{"compound": "PtSeTe", "space_group": "P3m1", "method": "PBE", "unit cell volume (Z = 1) [Å³]": 70.90}
{"compound": "Nd2SrO4", "space_group": "#63", "method": "PBEsol", "volume of the conventional unit cell [Å³]": 455.6, "number of atoms in the cell": 28}
{"compound": "Ir2GeB2", "space_group": "#139", "method": "OFR2", "unit cell volume (10 atoms) [Å³]": 116.6}
{"compound": "Ga2PtRhY2", "space_group": "#31", "method": "PBE", "volume of the unit cell [Å³]": 233.5, "number of formula units Z": 2}
{"compound": "LaRbO2", "space_group": "#166", "method": "HSE06", "volume of the unit cell (hexagonal axes) [Å³]": 237.0, "number of atoms in the cell": 12}
{"compound": "TiIrGe", "space_group": "Pnma", "method": "r²SCAN", "conventional cell volume (12 atoms) [Å³]": 182.8}
{"compound": "LiK2AsS4", "space_group": "#121", "method": "r²SCAN+rVV10", "volume of the conventional unit cell (Z = 2) [Å³]": 372.5, "volume per atom [Å³]": 23.28}
{"compound": "eta-carbide Ni6W6C", "method": "r²SCAN", "volume of the conventional unit cell (Z = 8) [Å³]": 1273}
{"compound": "Sb2GaP2As", "space_group": "P3m1", "method": "PET-MAD-S 1.6 (machine-learned potential)", "conventional cell volume (Z = 1) [Å³]": 181.6, "volume per atom [Å³]": 30.27}
{"compound": "InNi4Y2Si3", "space_group": "#115", "method": "PBEsol", "unit cell volume [Å³]": 154.8, "number of atoms in the cell": 10, "volume per atom [Å³]": 15.48}
{"compound": "Pd3BaGe2", "space_group": "#191", "method": "PBEsol", "unit-cell volume (Z = 1) [Å³]": 115.2}
{"compound": "KPN2", "space_group": "Fd-3m", "method": "GAM", "volume of the conventional unit cell (32 atoms) [Å³]": 412.8, "volume per atom [Å³]": 12.90}
{"compound": "PaAcPb2S6", "space_group": "#146", "method": "r²SCAN+rVV10", "unit-cell volume (hexagonal axes, 30 atoms) [Å³]": 868.2}
{"compound": "SbI2Cl", "space_group": "#62", "method": "r²SCAN+rVV10", "cell volume [Å³]": 612.6, "number of formula units Z": 4}
{"compound": "PtCo3Rh", "space_group": "#160", "method": "r²SCAN", "cell volume V (hexagonal axes, 15 atoms) [Å³]": 189.5}
{"compound": "AlMo", "space_group": "#63", "method": "r²SCAN", "unit cell volume [Å³]": 120.8, "number of formula units Z": 4}
{"compound": "ZnMg3Ge2O8", "space_group": "#166", "method": "PET-OMAD-S (machine-learned potential)", "unit cell volume (hexagonal axes) [Å³]": 426.7, "number of formula units Z": 3}
{"compound": "In3AsTe2Br2", "space_group": "#156", "method": "r²SCAN+rVV10", "unit-cell volume [Å³]": 275.6, "number of atoms in the cell": 8}
{"compound": "Pd5Zn", "space_group": "C2/m", "method": "r²SCAN", "unit cell volume [Å³]": 175.8, "number of formula units Z": 2}
{"compound": "CuV2O6", "space_group": "Cmce", "method": "r²SCAN+rVV10", "volume of the conventional unit cell (Z = 4) [Å³]": 413.6}
{"compound": "L12 Pd3Ti", "space_group": "#221", "method": "RPBE", "unit cell volume (4 atoms) [Å³]": 61.90}
{"compound": "TaV2S6", "space_group": "P-1", "method": "r²SCAN+rVV10", "unit-cell volume (Z = 2) [Å³]": 348.3}
{"compound": "GaTi2HfB", "space_group": "#123", "method": "r²SCAN+SOC", "unit cell volume (Z = 1) [Å³]": 81.27}
{"compound": "YLa3Te6", "space_group": "#58", "method": "r²SCAN+rVV10", "cell volume V (Z = 4) [Å³]": 1344}
{"compound": "MoW2Ta3", "space_group": "#10", "method": "EAM (force field)", "unit cell volume [Å³]": 100.9, "number of formula units Z": 1}
{"compound": "rocksalt europium monoxide", "method": "r²SCAN", "cell volume V [Å³]": 128.6, "number of atoms in the cell": 8}
{"compound": "beryllium", "space_group": "#194", "method": "HSE06", "unit cell volume (2 atoms) [Å³]": 15.76, "volume per atom [Å³]": 7.880}
{"compound": "Al3CuNiPt", "space_group": "#156", "method": "r²SCAN", "conventional cell volume (Z = 1) [Å³]": 78.26}
{"compound": "IrTi3C2", "space_group": "#194", "method": "r²SCAN", "volume of the unit cell (12 atoms) [Å³]": 142.4}
{"compound": "Cu7Al3", "space_group": "#8", "method": "r²SCAN", "volume of the conventional unit cell [Å³]": 248.9, "number of formula units Z": 2}
{"compound": "CuCoMg", "space_group": "#115", "method": "r²SCAN", "unit-cell volume [Å³]": 164.3, "number of formula units Z": 4}
{"compound": "Mo3WTe2Se2S4", "space_group": "#156", "method": "r²SCAN+rVV10", "volume of the conventional unit cell (12 atoms) [Å³]": 244.8}